First-principles data

Calculations on Y6Zn5Sn (Immm, orthorhombic) with r2SCAN meta-GGA yield a permittivity at 633 nm (ε1) of 2.2 and a permittivity at 633 nm (ε2) of 22.

With r2SCAN meta-GGA, we obtain for La2ScTiS6 (P2_1/c, monoclinic) an energy above hull of 12 meV/atom, a cohesive energy of 5.65 eV/atom and a density of 4.22 g/cm³.

Calculations on hexagonal Sb2Te (P-3m1, trigonal) (T = 600 K) with r²SCAN+rVV10 (remark: metallic, and in good metals electrons carry most of the heat; the lattice part leaves out scattering by electrons, so may be too high) yield a lattice thermal conductivity (a) of 1.2 W/(m K) and a lattice thermal conductivity (b) of 1.2 W/(m K).

Calculations on BaFe3As3 (P21/m) with r2SCAN meta-GGA yield a magnetisation of 0.62 T and a spin polarisation at Fermi level of 4 %.

With HSE06+SOC, we obtain for MoAl3 (C2/m) a undoped conductivity over relaxation time (third, 300 K) of 0.13 ×10¹⁸ per Ω m s, a undoped conductivity over relaxation time (third, 600 K) of 0.79 ×10¹⁸ per Ω m s and a undoped conductivity over relaxation time (third, 900 K) of 2.0 ×10¹⁸ per Ω m s.

Calculations on Sr4PtO6 (R-3c) with r2SCAN meta-GGA yield an electronic permittivity of 4.25, an ionic permittivity of 9.72, a refractive index of 2.06, a birefringence of 0.058, a reflectance below the gap of 0.120 and an electronic polarisability of 20.3 Å³ per formula unit.

With r2SCAN meta-GGA, we obtain for Sc3Ru3GeAs2 (P-62m, hexagonal) an electrons per atom (filled shells, Ge 4p) of 2.8, a band centre from the Fermi level (filled shells, Ge 4p) of -4.09 eV, an electrons per atom (filled shells, As 4s) of 1.5, a band centre from the Fermi level (filled shells, As 4s) of -11.96 eV, an electrons per atom (filled shells, As 4p) of 3.9 and a band centre from the Fermi level (filled shells, As 4p) of -4.05 eV.

With HSE06 hybrid DFT, we obtain for HfZnAl2 (P4/mmm) a calculated band gap of 0.00 eV.

With r2SCAN meta-GGA, we obtain for CaLaGa3S7 (P2_1, monoclinic) a strongest infrared line of 389 cm-1, a strongest infrared line's intensity of 800 km/mol, a total infrared intensity of 4664 km/mol and a highest polar longitudinal frequency of 432 cm-1.

Calculations on Ag15Ge2P15N32 (P1, triclinic) with HSE06 hybrid DFT yield a calculated band gap of 2.74 eV.

Calculations on Ba2PdCuP2 (P-6m2, hexagonal) with r2SCAN meta-GGA yield a volume of 23.9 Å³/atom.

With r²SCAN+rVV10, we obtain for C16H15ClN2OS (P-1, triclinic) an energy above hull of 199 meV/atom, a cohesive energy of 4.98 eV/atom and a density of 1.44 g/cm³.

Calculations on VRhSb (F-43m, cubic) with r2SCAN meta-GGA yield a wavelength (dip in reflectance) of 740 nm and a reflectance (dip in reflectance) of 38 %.

Calculations on TiMnGe (P-62m, hexagonal) with r2SCAN meta-GGA yield a mean Bader basin volume (Ti) of 11.2 Å³, a mean Bader basin volume (Mn) of 13.7 Å³ and a mean Bader basin volume (Ge) of 20.8 Å³.

Calculations on CaMnOSe (Pca2_1, orthorhombic) with HSE06 hybrid DFT yield a calculated band gap of 3.22 eV.

With r²SCAN+rVV10, we obtain for Ba2RhAuAs2 (P-6m2) a volume of 26.1 Å³/atom.

With DFT (PBEsol), we obtain for Hf2NiSi2 (C2/m, monoclinic) (biaxial ε∥ = -2.4%, (001) plane) a density of states within about 0.2 eV of the Fermi level of 0.502 states/eV per atom, an energy relative to the unstrained cell of 18.10 meV/atom and a mean in-plane stress, positive in tension of -8.411 GPa.

Calculations on BaAgSeF (P4/nmm, tetragonal) with r2SCAN meta-GGA yield a percent change of axes for 1 percent of volume (a) of 0.24 and a percent change of axes for 1 percent of volume (c) of 0.52.

With HSE06 hybrid DFT, we obtain for Cl replacing O (Cl_{O}) in TiSnO4 (I4_1md, tetragonal) (site multiplicity 8, Wyckoff letter b, coordinates 0, 0.2, 0.24) (remark: further charges may be stable) a transition level above valence band (+1/0) of 3.19 eV and a transition level below conduction band (+1/0) of 0.24 eV.

With r2SCAN meta-GGA, we obtain for Cs2AlU3O12 (R-3m, rhombohedral) a permittivity at 633 nm (ε1) of 3.8 and a permittivity at 633 nm (ε2) of 0.39.

With r²SCAN+rVV10, we obtain for CaZnTeSe (R3m, rhombohedral) a net magnetic moment of 0.00 μB/atom.

Calculations on paraelectric SbSI (Pnma, orthorhombic) (T = 300 K) with r²SCAN+rVV10 yield a median free path (heat carriers) of 12 nm, a median speed (heat carriers) of 1.5 km/s and a median lifetime (heat carriers) of 8.2 ps.

With r²SCAN+rVV10, we obtain for F-43m NiMnSb(100) on I4/mcm Ta2B(001) a work of separation of 4.56 J/m², a shortest distance across of 2.53 Å and a contact potential of -1.18 eV.

Calculations on Li4CoTiO6 (C2, monoclinic) with r²SCAN+U yield a nearest neighbours (Co–O) of 1.88 Å, a nearest neighbours (Ti–O) of 1.95 Å and a nearest neighbours (Li–O) of 1.99 Å.